DFT results

formula & symmetry & theory & result \\
\hline
orthorhombic Sn$_{2}$LiBr$_{6}$ & Pnnm & r2SCAN+rVV10 & N(E$_{F}$) with SOC 0.32 per eV per atom \\
monoclinic ZnAu$_{4}$Y & C2/m & DFT-r2SCAN & N(E$_{F}$) with SOC 0.36 per eV per atom \\
hexagonal Ta$_{4}$TiSe$_{8}$ & P6$_{3}$/mmc & DFT-r2SCAN & N(E$_{F}$) with SOC 0.34 per eV per atom \\
tetragonal VNb$_{14}$Ta & P4/mmm & DFT-r2SCAN & N(E$_{F}$) with SOC 1.19 per eV per atom; atomization energy per atom with SOC 6.31 eV atom⁻¹ \\
monoclinic In$_{7}$Au$_{4}$Y$_{3}$ & C2/m & DFT-r2SCAN & N(E$_{F}$) with SOC 0.31 per eV per atom \\
orthorhombic GaPtEr & Pnma & DFT-r2SCAN & N(E$_{F}$) with SOC 0.42 per eV per atom \\
hexagonal Sn$_{3}$GaTi$_{5}$ & P6$_{3}$/mcm & DFT-r2SCAN & N(E$_{F}$) with SOC 0.68 per eV per atom \\
tetragonal SnInPt$_{2}$Ba & P4/nmm & DFT-r2SCAN & N(E$_{F}$) with SOC 0.42 per eV per atom \\
monoclinic Sn$_{2}$Zn$_{4}$Y$_{3}$ & C2/m & DFT-r2SCAN & N(E$_{F}$) with SOC 0.34 per eV per atom \\
orthorhombic AuY$_{4}$S$_{2}$ & Cmcm & DFT-r2SCAN & N(E$_{F}$) with SOC 0.44 per eV per atom \\
C15 Fe$_{2}$Np & - & DFT-r2SCAN & N(E$_{F}$) with SOC 1.17 per eV per atom \\
tetragonal ordered Tl$_{2}$Te$_{0.5}$Se$_{2.5}$ & I4/m & r2SCAN+rVV10 & N(E$_{F}$) with SOC 0.53 per eV per atom \\
Ba2Au3SnSb4 & P-4m2 & r2SCAN+rVV10 & N(E$_{F}$) with SOC 0.28 per eV per atom \\
tetragonal ZnPt$_{9}$Mo$_{2}$ & P4/mmm & DFT-r2SCAN & N(E$_{F}$) with SOC 0.70 per eV per atom \\
tetragonal Sn$_{4}$Pd$_{15}$Nb & P4/mmm & DFT-r2SCAN & N(E$_{F}$) with SOC 0.16 per eV per atom \\
tetragonal GaMnCuTe$_{4}$ & P4$_{1}$22 & r2SCAN+rVV10 & N(E$_{F}$) with SOC 0.26 per eV per atom \\
tetragonal Al$_{2}$Rh$_{3}$Ta & P4/mmm & DFT-r2SCAN & N(E$_{F}$) with SOC 0.30 per eV per atom; atomization energy per atom with SOC 6.05 eV atom⁻¹ \\
cubic Pt$_{2}$Eu & Fd-3m & DFT-r2SCAN & N(E$_{F}$) with SOC 1.24 per eV per atom \\
tetragonal Sn$_{3}$MgBa & I4mm & DFT-r2SCAN & N(E$_{F}$) with SOC 0.37 per eV per atom \\
monoclinic BiCeSr$_{2}$O$_{6}$ & P2$_{1}$/c & DFT-r2SCAN & N(E$_{F}$) with SOC 0.42 per eV per atom \\
monoclinic Au$_{6}$CuMg$_{3}$ & P2$_{1}$/m & DFT-r2SCAN & N(E$_{F}$) with SOC 0.27 per eV per atom \\
monoclinic Co$_{9}$Te$_{16}$ & P2/m & DFT-r2SCAN & N(E$_{F}$) with SOC 0.39 per eV per atom \\
HfTi3Sn2C2 & P3m1 & DFT-r2SCAN & N(E$_{F}$) with SOC 0.44 per eV per atom \\
orthorhombic CoTaB & Pmmn & DFT-r2SCAN & N(E$_{F}$) with SOC 0.29 per eV per atom; atomization energy per atom with SOC 6.72 eV atom⁻¹ \\